Calculated properties

Mn2FeRuNi2Ga2 (space group P-4m2, tetragonal) / LDA / unit cell volume (8 atoms): 92.31 Å³
half-Heusler MnIrSb (space group F-43m) / r²SCAN / cell volume V (Z = 4): 228.6 Å³
Sn7Ge (space group P-43m) / GGA-PBE / cell volume (8 atoms): 280.8 Å³
Ra2GeO4 (space group I4/mmm, tetragonal) / r²SCAN / unit-cell volume (Z = 2): 223.3 Å³
LiSn2As2 (space group R-3m, rhombohedral) / revPBE / cell volume V (hexagonal axes): 373.8 Å³ / number of formula units Z: 3
Na2CuTaSe4 (space group C2/c) / r²SCAN / volume of the unit cell (Z = 4): 863.4 Å³
NbCo2B2 (space group Cmc2_1, orthorhombic) / SevenNet-l3i5 (machine-learned potential) / cell volume: 196.4 Å³ / number of atoms in the cell: 20 / volume per atom: 9.822 Å³
α-MnTe (space group P63/mmc) / PET-OMat-S (machine-learned potential) (remark: not the ground state) / unit cell volume: 93.02 Å³ / number of atoms in the cell: 4
cubic antiperovskite Mg3NSb / r²SCAN / unit-cell volume: 81.73 Å³ / number of atoms in the cell: 5 / volume per atom: 16.35 Å³
MgIn10Se10S6 (space group C2/m, monoclinic) / r2SCAN+rVV10 / unit cell volume (Z = 2): 1347 Å³
Mo2Sn2C (space group P6_3/mmc, hexagonal) / GGA-PBEsol / cell volume V (10 atoms): 166.4 Å³ / volume per atom: 16.64 Å³
Tl3TeBr (space group C2/m, monoclinic) / HSE / unit-cell volume (20 atoms): 765.9 Å³ / volume per atom: 38.30 Å³
Sc6InBAl4N12 (space group Cm, monoclinic) / r²SCAN / volume of the conventional unit cell (Z = 2): 594.6 Å³
Sc3Ir2Ag (space group P4/mmm, tetragonal) / HSE / volume of the unit cell: 106.5 Å³ / number of formula units Z: 1 / volume per atom: 17.76 Å³
ZrTaNb4 (space group C2/m, monoclinic) / r²SCAN / cell volume V (Z = 2): 225.1 Å³
CdSc2O4 (space group Pnma) / r²SCAN / cell volume V: 328.2 Å³ / number of atoms in the cell: 28 / volume per atom: 11.72 Å³